Simulation summary

Y3WO6(BO3) (P63, No. 173) by r2SCAN meta-GGA => vibrational contribution to the entropy at 50 K 14 J/(mol K), vibrational contribution to the entropy at 100 K 62 J/(mol K), vibrational contribution to the entropy at 200 K 165 J/(mol K), vibrational contribution to the entropy at 298 K 255 J/(mol K), vibrational contribution to the entropy at 600 K 455 J/(mol K), vibrational contribution to the entropy at 1000 K 622 J/(mol K)
FeIr3 (Pm-3m, No. 221) by r2SCAN meta-GGA => Cp(300 K) 100.0 J/(mol K), heat capacity per unit mass at 300 K 0.158 kJ/(kg K), electronic heat capacity 2.8 J/(mol K)
BaPtSi (P213, No. 198) by r2SCAN meta-GGA => heat capacity at constant volume (50 K) 30.6 J/(mol K), heat capacity at constant volume (100 K) 50.1 J/(mol K), heat capacity at constant volume (200 K) 65.1 J/(mol K), heat capacity at constant volume (298 K) 69.9 J/(mol K), heat capacity at constant volume (600 K) 73.5 J/(mol K), heat capacity at constant volume (1000 K) 74.4 J/(mol K)
SrGa4O7 (Pmn21, No. 31) by r2SCAN meta-GGA => heat capacity at constant volume (50 K) 50 J/(mol K), heat capacity at constant volume (100 K) 109 J/(mol K), heat capacity at constant volume (200 K) 181 J/(mol K), heat capacity at constant volume (298 K) 226 J/(mol K), heat capacity at constant volume (600 K) 275 J/(mol K), heat capacity at constant volume (1000 K) 290 J/(mol K)
NbS4I (C2/c, No. 15) by r2SCAN+rVV10 => energy above hull (E_hull) 16 meV/atom, cohesive energy 4.06 eV atom⁻¹, N(EF) 0.07 per eV per atom, bare Sommerfeld coefficient 1.02 mJ/(mol K²), density 3.73 g/cm^3, formation energy per atom including spin-orbit coupling -0.642 eV atom⁻¹
palladous sulfate (PdSO4) (C2/c, No. 15) by r2SCAN, harmonic, at constant volume => harmonic heat capacity at 298 K by r2SCAN 96.6 J/(mol K)
Ni(BF4)F (C2/c, No. 15) by r2SCAN+U => vibrational contribution to the entropy at 50 K 15.4 J/(mol K), vibrational contribution to the entropy at 100 K 46.2 J/(mol K), vibrational contribution to the entropy at 200 K 102.9 J/(mol K), vibrational contribution to the entropy at 298 K 148.4 J/(mol K), vibrational contribution to the entropy at 600 K 247.8 J/(mol K), vibrational contribution to the entropy at 1000 K 330.4 J/(mol K)
(110)-oriented Hf5TaFe4 surface (P4/mmm, No. 123), 6.6 Å film by PBEsol+DMFT => γel 33.89 mJ/(mol K²)
PrPdZn (P-62m, No. 189) by r2SCAN meta-GGA => energy above hull (E_hull) 15 meV/atom, N(EF) 0.63 per eV per atom, bare Sommerfeld coefficient 4.44 mJ/(mol K²), density 8.15 g/cm^3
BaRuSbO6 (P312, No. 149) by r2SCAN meta-GGA => vibrational contribution to the entropy at 50 K 18.9 J/(mol K), vibrational contribution to the entropy at 100 K 55.8 J/(mol K), vibrational contribution to the entropy at 200 K 126.0 J/(mol K), vibrational contribution to the entropy at 298 K 187.2 J/(mol K), vibrational contribution to the entropy at 600 K 321.3 J/(mol K), vibrational contribution to the entropy at 1000 K 430.2 J/(mol K)
Ta2NbFe9 (R-3m) by r2SCAN meta-GGA => energy above hull (E_hull) 85 meV/atom, cohesive energy 5.33 eV atom⁻¹, N(EF) 0.70 per eV per atom, bare Sommerfeld coefficient 19.8 mJ/(mol K²), density 10.08 g/cm^3, formation energy per atom including spin-orbit coupling 0.030 eV atom⁻¹
Hf2Ge (I4/mcm, No. 140) by r2SCAN meta-GGA => average atomic volume at 300 K 19.34 A^3/atom, density at 300 K 12.30 g/cm^3, static bulk modulus B0 141 GPa, bulk modulus B at 0 K 140 GPa, bulk modulus B at 300 K 137 GPa, Cp(300 K) 72.9 J/(mol K)